{"compound": "C₆H₉NO₄", "space_group": "P2₁2₁2₁", "method": "r2SCAN+rVV10", "c-axis hole mass m_h,c [m_0]": 2.6, "hole effective mass along a [m_0]": 7.4, "hole effective mass along the b axis [m_0]": 10}